Calculated properties

At the derived from a search for surface states (r2SCAN) level, RuSSb [P2_1/c] (remark: may differ on a face or cut of like energy) shows a semilocal Eg(surface)/Eg(bulk) of 31 %.